Calculations on monoclinic HfPtS₄ [P2/m, No. 10] with PBE+D3(BJ) yield a unit cell volume of 118.8 Å³ and a number of formula units Z of 1. With DFT-PBEsol, we obtain for monoclinic BaTeO₃ [P2₁/m, No. 11] a unit cell volume of 181.3 Å³, a number of formula units Z of 2 and a volume per atom of 18.13 Å³. Calculations on AcScNpO6 [P-31c] with DFT-r2SCAN yield a unit cell volume (Z = 2) of 282.6 Å³ and a volume per atom of 15.70 Å³. With PET-OMat-S+D3(BJ) (machine-learned potential), we obtain for trigonal Cs₄Au₆S₅ [P31m, No. 157] a unit cell volume (Z = 1) of 482.6 Å³. Calculations on monoclinic Sn₄SeS₃ [Pm, No. 6] with rev-vdW-DF2 yield a unit cell volume of 202.2 Å³ and a number of formula units Z of 1. With PBEsol+D3(BJ)-ATM, we obtain for trigonal Ga₃P₂As [P3m1, No. 156] a unit cell volume (6 atoms) of 122.5 Å³. Calculations on rhombohedral AgScSe₂ [R3m, No. 160] with DFT-PBE yield a unit cell volume (hexagonal axes, Z = 3) of 290.2 Å³ and a volume per atom of 24.18 Å³. With DFT-r2SCAN, we obtain for monoclinic Ta₃VO₈ [Cm, No. 8] a unit cell volume (Z = 2) of 313.9 Å³ and a volume per atom of 13.08 Å³. Calculations on monoclinic Ga₂Al₂NP₃ [Cm, No. 8] with r2SCAN+SOC yield a unit cell volume of 279.9 Å³, a number of atoms in the cell of 16 and a volume per atom of 17.49 Å³. Calculations on tetragonal La₂NiSiO₆ [P4/mmm, No. 123] with MACE-MPA-0 (machine-learned potential) (remark: not the ground state) yield a unit cell volume of 113.6 Å³, a number of formula units Z of 1 and a volume per atom of 11.36 Å³. With PET-OMat-S (machine-learned potential), we obtain for tetragonal Ni₂AuSn [I4/mmm, No. 139] a unit cell volume of 237.5 Å³ and a number of atoms in the cell of 16. Calculations on cubic AuRhCuZn [F4̄3m, No. 216] with DFT-r2SCAN yield a unit cell volume (16 atoms) of 221.1 Å³.